Calculated properties

Within DFT (r2SCAN), TiHf2S6 in No. 162 is found to have a calculated band-gap energy of 0.83 eV.

Within hybrid DFT (HSE06), Ce3LiK4Se8 in No. 166 is found to have a calculated band-gap energy of 1.38 eV.

Within hybrid DFT (HSE06), BiCdO3 in R3 is found to have a calculated band-gap energy of 1.78 eV.

C18H16FNO2 in No. 4 was studied in hybrid DFT (HSE06), where its calculated band-gap energy equals 3.85 eV.

Within HISS+SOC, inverse spinel magnesium orthotitanate in No. 74 is found to have a calculated band-gap energy of 5.15 eV.

La3SbO4Cl4 in No. 25 was studied in DFT (r2SCAN), where its calculated band-gap energy equals 3.74 eV.

GaKSi3O8 feldspar in No. 2 was studied in hybrid DFT (HSE06), where its calculated band-gap energy equals 6.51 eV.

In the lab, unstrained ZnO (zinc blende, F-43m) shows a band gap of 3.27 eV. Within DFT (LDA), ZnO in F-43m (-2.4% uniaxial strain along [110]) is found to have a calculated band-gap energy of 0.59 eV.

HoRb3Sb2Te6 in No. 12 was studied in r²SCAN+rVV10 (remark: 4f levels left out), where its calculated band-gap energy equals 1.61 eV.

Within DD-r²SCANH, C3H5NO2 in No. 2 is found to have a calculated band-gap energy of 9.35 eV.

Within hybrid DFT (HSE06), Zn2Cd2MgO5 in No. 21 is found to have a calculated band-gap energy of 2.04 eV.

Within CAM-B3LYP, Hg3Cs2I8 in No. 8 (geometry optimized at the r²SCAN+rVV10 level) is found to have a calculated band-gap energy of 5.15 eV.

YWN3 in Cmcm was studied in hybrid DFT (HSE06), where its calculated band-gap energy equals 2.11 eV.

Within hybrid DFT (HSE06), InTlNa2SeS3 in No. 160 is found to have a calculated band-gap energy of 1.10 eV.

Within QSGW, Ge2SSe3 in No. 8 is found to have a calculated band-gap energy of 3.14 eV.

Within hybrid DFT (HSE06), Pt2AgSe2S2 in No. 10 is found to have a calculated band-gap energy of 0.70 eV.

Within DFT (r2SCAN), GaAl in I41/amd is found to have a calculated band-gap energy of 0.00 eV.

C14H14Cl4O in No. 2 was studied in hybrid DFT (HSE06), where its calculated band-gap energy equals 4.99 eV.

Ag2P2O7 in C2/m was studied in hybrid DFT (HSE06), where its calculated band-gap energy equals 2.09 eV.

Ba3B2Sn3O12 in No. 189 (using the Ba3B2Ti3O12 cell parameters) was studied in hybrid DFT (HSE06), where its calculated band-gap energy equals 5.25 eV.

Within hybrid DFT (HSE06), n = 2 Ruddlesden–Popper phase Al2Pr2SrO7 (remark: 4f levels left out) is found to have a calculated band-gap energy of 4.54 eV.

Rb3NpSe4 in P2/c was studied in hybrid DFT (HSE06), where its calculated band-gap energy equals 0.98 eV.

Within M08-HX, SnIrS in No. 14 is found to have a calculated band-gap energy of 3.27 eV.

Within hybrid DFT (HSE06), AlZn2CuSe4 in No. 31 is found to have a calculated band-gap energy of 2.34 eV.